Simulation summary

Formula; Symmetry; Method; Result
Mg2CaSb2; P-3m1; PET-OMAD-S (machine-learned potential); "lowest optical phonon at the zone centre (negative if imaginary) 77.16 cm⁻¹; mean linear thermal expansion coefficient at 300 K 16.16 10⁻⁶/K; thermal expansion coefficient across the c axis at 300 K 10.72 10⁻⁶/K; thermal expansion coefficient along the c axis at 300 K 27.04 10⁻⁶/K; mean Grüneisen parameter at 300 K 1.356; heat capacity at constant pressure at 300 K 120.70 J/(mol K)"
Ga2MgLa4; R-3m; r2SCAN meta-GGA; "energy above hull 63 meV/atom; cohesive energy 3.70 eV/atom; states at Fermi level 0.94 per eV per atom; unenhanced Sommerfeld coefficient 15.47 mJ/(mol K²); density 5.71 g/cm³"